Task: estimate the SevenNet-l3i5 (machine-learned potential) result for ZrNbTi2O8 (space group C222).
Answer: volume of the unit cell (24 atoms) 313.5 Å³ and volume per atom 13.06 Å³

Q: What does r2SCAN+rVV10 give for Li2NpSnBr8 (space group P-1)?
A: The volume of the unit cell (12 atoms) is 371.9 Å³.

Q: What does DFT-PBEsol give for PtAuAgZn (space group P4mm)?
A: The cell volume (4 atoms) is 61.66 Å³.

Task: estimate the revTPSS result for Ta7B2C6 (space group P-3m1).
Answer: volume of the unit cell 159.0 Å³ and number of formula units Z 1

Task: estimate the DFT-r2SCAN result for Pb7Ge9 (space group P3m1).
Answer: cell volume V (16 atoms) 489.5 Å³ and volume per atom 30.59 Å³

Q: What does r2SCAN+rVV10 give for VS (space group P42/mcm)?
A: The conventional cell volume is 127.9 Å³ and the number of atoms in the cell is 8.

Task: estimate the OFR2 result for Ti2AgNiAl2 (space group P-6m2).
Answer: volume of the conventional unit cell (Z = 1) 89.42 Å³ and volume per atom 14.90 Å³

Task: estimate the DFT-PBEsol result for AgAl (space group Pm-3m).
Answer: volume of the unit cell 32.43 Å³ and number of formula units Z 1

Q: What does DFT-r2SCAN give for Ca2InSn (space group P4/mmm)?
A: The cell volume V (4 atoms) is 113.4 Å³.

Q: What does DFT-r2SCAN give for LiAgSi2 (space group P-6m2)?
A: The unit cell volume (Z = 1) is 127.3 Å³.

Q: What does DFT (LDA) give for pyrite-type ZnSe2 (space group Pa-3)?
A: The unit cell volume (Z = 4) is 238.5 Å³.

Q: What does DFT-r2SCAN give for Ti7MoN8 (space group Fm-3m)?
A: The unit cell volume is 610.6 Å³, the number of atoms in the cell is 64 and the volume per atom is 9.540 Å³.

Task: estimate the HSE06+D3(BJ) result for ZrSn3Se8 (space group R-3m).
Answer: cell volume V (hexagonal axes, Z = 3) 899.0 Å³ and volume per atom 24.97 Å³

Task: estimate the GFN1-xTB (tight binding) result for Ga7P2As3Sb2 (space group R3m).
Answer: cell volume V (hexagonal axes) 1046 Å³ and number of atoms in the cell 42

Task: estimate the DFT-r2SCAN result for Sc7Si3 (space group P63mc).
Answer: volume of the conventional unit cell (Z = 2) 423.8 Å³ and volume per atom 21.19 Å³

Task: estimate the SCAN result for B3 BeS.
Answer: cell volume (Z = 4) 115.0 Å³

Q: What does HISS give for Fe4Co5 (space group I4/mmm) (remark: doubtful: the cell isn't fully relaxed)?
A: The unit cell volume is 220.6 Å³, the number of formula units Z is 2 and the volume per atom is 12.25 Å³.

Task: estimate the DFT-PBEsol result for ordered Mg0.2Cd0.8S0.8Te0.2 (space group R3m).
Answer: conventional cell volume (hexagonal axes) 778.5 Å³, number of atoms in the cell 30 and volume per atom 25.95 Å³

Task: estimate the MS0 result for Ba2IrPtS6 (space group Fm-3m).
Answer: volume of the unit cell (40 atoms) 886.0 Å³

Task: estimate the PET-OMAD-S (machine-learned potential) result for Sr2Ca2Cd2P2BiSb (space group Cm).
Answer: unit cell volume 554.6 Å³ and number of atoms in the cell 20

Q: What does HSE12 give for Ti4FeNi (space group P4/mmm)?
A: The volume of the conventional unit cell (Z = 1) is 84.81 Å³.

Task: estimate the optB88-vdW result for Y2CoAg (space group P4/mmm).
Answer: cell volume V 83.61 Å³, number of formula units Z 1 and volume per atom 20.90 Å³

Q: What does DFT-HSE06 give for SrZnNiSi2N (space group F222)?
A: The unit cell volume is 374.7 Å³ and the number of atoms in the cell is 24.

Q: What does PET-OMat-S (machine-learned potential) give for TlMnLaMoO6 (space group F-43m)?
A: The cell volume (40 atoms) is 539.1 Å³.

Task: estimate the DFT-r2SCAN result for CoPd3Se6 (space group R-3).
Answer: unit cell volume (hexagonal axes, 30 atoms) 590.8 Å³

Q: What does DFT-PBEsol give for rock-salt HgTe?
A: The unit-cell volume (8 atoms) is 216.9 Å³.

Q: What does DFT (LDA) give for HfTiTaN3 (space group P3m1)?
A: The volume of the conventional unit cell is 61.27 Å³, the number of formula units Z is 1 and the volume per atom is 10.21 Å³.

Task: estimate the DFT-PBEsol result for Cd2Zn2STe3 (space group Amm2).
Answer: unit-cell volume 455.8 Å³ and number of formula units Z 2

Q: What does vdW-DF-C09 give for Ni3Zn3Si (space group R-3m)?
A: The conventional cell volume (hexagonal axes) is 259.7 Å³ and the number of atoms in the cell is 21.

Task: estimate the r2SCAN+rVV10 result for c-Na3PS4.
Answer: unit cell volume 331.0 Å³ and number of atoms in the cell 16

Task: estimate the DFT-r2SCAN result for Y2Pd12Si7 (space group P-3).
Answer: unit cell volume (21 atoms) 327.0 Å³

Q: What does DFT-PBEsol give for ordered CdS0.75Te0.25 (space group P3m1)?
A: The conventional cell volume is 215.8 Å³ and the number of atoms in the cell is 8.